First-principles data

DFT (PBEsol) predicts that SrMg$_{2}$Se$_{3}$ in Immm has a lowest optical phonon at the zone centre (negative if imaginary) of 27.15 cm⁻¹, a mean electronic relative permittivity of 6.447 and a long-wavelength refractive index (mean over directions) of 2.539.

MACE-MPA-0 (machine-learned potential) predicts that Nb$_{11}$Os in Immm has a lowest optical phonon at the zone centre (negative if imaginary) of 109.5 cm⁻¹.

r2SCAN+D3(BJ) gives Hf$_{3}$S$_{3}$SeTe$_{2}$ in P31m (shear strain of +1.12% between the [11-20] and [0001] directions) a lowest optical phonon at the zone centre (negative if imaginary) of 62.23 cm⁻¹.

HSE06+D3(BJ) gives C$_{14}$H$_{16}$Ag$_{2}$N$_{6}$O$_{8}$ in P-1 a lowest optical phonon at the zone centre (negative if imaginary) of 34.98 cm⁻¹.

MACE-MPA-0 (machine-learned potential) predicts that Ir$_{2}$Te in P6$_{3}$/mmc (remark: doubtful: it relaxed to a cell whose proportions differ from the given one's by over 8%) has a lowest optical phonon at the zone centre (negative if imaginary) of 50.75 cm⁻¹.

HSE06 hybrid DFT gives RuAu$_{3}$ in Pm-3m a lowest optical phonon at the zone centre (negative if imaginary) of 88.12 cm⁻¹.

r2SCAN+D3(BJ)-ATM gives La$_{4}$S$_{2}$TeSeH$_{4}$ in C2/m a lowest optical phonon at the zone centre (negative if imaginary) of 83.39 cm⁻¹, a mean electronic relative permittivity of 7.366 and a long-wavelength refractive index (mean over directions) of 2.714.

HSE06 hybrid DFT predicts that AgScSe$_{2}$ in R-3m has a lowest optical phonon at the zone centre (negative if imaginary) of 39.95 cm⁻¹.

DFT (PBEsol) predicts that In$_{5}$Ga$_{2}$As$_{3}$Sb$_{4}$ in R3m has a lowest optical phonon at the zone centre (negative if imaginary) of 21.78 cm⁻¹, a mean lattice thermal conductivity at 300 K of 6.293 W/(m K), a lattice thermal conductivity across the c axis at 300 K of 6.798 W/(m K) and a mean lattice thermal conductivity at 300 K with a single isotope of each element of 6.318 W/(m K).

DFT (PBEsol) predicts that Cr$_{4}$AgZnO$_{8}$ in F-43m has a lowest optical phonon at the zone centre (negative if imaginary) of 115.2 cm⁻¹.

r2SCAN meta-GGA predicts that Na2LaBiS4 in P2/m (+0.5% uniaxial strain along [100]) has a lowest optical phonon at the zone centre (negative if imaginary) of 40.20 cm⁻¹, a mean electronic relative permittivity of 5.951 and a long-wavelength refractive index (mean over directions) of 2.439.

r2SCAN meta-GGA predicts that Na$_{2}$MgSiSe$_{4}$ in I-42m has a lowest optical phonon at the zone centre (negative if imaginary) of 65.71 cm⁻¹, a mean electronic relative permittivity of 4.937, a long-wavelength refractive index (mean over directions) of 2.222 and a birefringence (extraordinary less ordinary index) of 0.133.